Simulation summary

Q: What does r2SCAN give for intermetallic Pd14AuSn [No. 38]?
A: The total spin moment M_spin with spin–orbit coupling (SOC) is 2.57 μB per formula unit.